{"compound": "WRe2Te4", "space_group": "P-1", "system": "temperature: 600, bands: hse06, carriers: electrons, doping: 19", "method": "AMSET without the carriers' screening of phonons (r²SCAN's bands fitted to HSE06's, with spin-orbit coupling)", "electron mobility at 600 K (AMSET) [cm² V⁻¹ s⁻¹]": 92, "electron drift mobility along the second-best axis at T = 600 K from AMSET [cm² V⁻¹ s⁻¹]": 107, "relative contribution of polar optical phonons to electron scattering in the pure crystal at 600 K [%]": 81, "1/τ_POP (electrons, pure crystal, 600 K) [per ps]": 12.7, "electron mobility at n = 10¹⁹ cm⁻³ and 600 K (AMSET) [cm² V⁻¹ s⁻¹]": 48, "electron conductivity σn at 600 K (10¹⁹ electrons/cm³, AMSET) [S/cm]": 77}